Calculated properties

With DFT (r2SCAN), we obtain for intermetallic BaAuInGa₂ (Imm2) an energy above hull of 24 meV/atom, a cohesive energy of 3.29 eV/atom, a states at Fermi level of 0.39 per eV per atom, an unenhanced Sommerfeld coefficient of 4.65 mJ/(mol K²), a density of 8.04 g/cm³ and a formation energy with spin-orbit coupling of -0.594 eV/atom.
Calculations on intermetallic Ca₂ZnBi₂ (Ibam) with r2SCAN+rVV10 yield an energy above hull of 21 meV/atom, a cohesive energy of 3.01 eV/atom, a states at Fermi level of 0.07 per eV per atom, an unenhanced Sommerfeld coefficient of 0.80 mJ/(mol K²), a density of 6.35 g/cm³ and a formation energy with spin-orbit coupling of -0.753 eV/atom.
With DFT (r2SCAN), we obtain for KZnBe₂F₈ (potassium zinc beryllium fluoride) (R3̄) an energy above hull of 62 meV/atom, a cohesive energy of 4.30 eV/atom, a states at Fermi level of 0.38 per eV per atom, an unenhanced Sommerfeld coefficient of 10.6 mJ/(mol K²) and a density of 3.17 g/cm³.
Calculations on CaRhP (calcium rhodium phosphide) (I4₁md) with DFT (r2SCAN) yield an energy above hull of 34 meV/atom, a cohesive energy of 4.76 eV/atom, a states at Fermi level of 0.50 per eV per atom, an unenhanced Sommerfeld coefficient of 3.54 mJ/(mol K²) and a density of 5.06 g/cm³.
Calculations on K₃InCr₂Cl₉ (potassium indium chromium chloride) (P3̄m1) with r2SCAN+U+rVV10 yield an energy above hull of 75 meV/atom, a states at Fermi level of 0.08 per eV per atom, an unenhanced Sommerfeld coefficient of 2.9 mJ/(mol K²) and a density of 2.83 g/cm³.
Calculations on intermetallic Sr₃Pd₄Zn₂ (C2/m) with DFT (r2SCAN) yield an energy above hull of 9 meV/atom, a cohesive energy of 3.37 eV/atom, a states at Fermi level of 0.43 per eV per atom, an unenhanced Sommerfeld coefficient of 9.09 mJ/(mol K²) and a density of 6.57 g/cm³.
With DFT (r2SCAN), we obtain for Sm₂AlGe₃ (samarium aluminum germanide) (Pnma) an energy above hull of 5 meV/atom, a states at Fermi level of 0.40 per eV per atom, an unenhanced Sommerfeld coefficient of 5.70 mJ/(mol K²) and a density of 6.85 g/cm³.
With DFT (r2SCAN), we obtain for FeAu (P4/mmm) an energy above hull of 111 meV/atom, a cohesive energy of 3.93 eV/atom, a states at Fermi level of 0.53 per eV per atom, an unenhanced Sommerfeld coefficient of 2.48 mJ/(mol K²), a density of 13.93 g/cm³ and a formation energy with spin-orbit coupling of 0.083 eV/atom.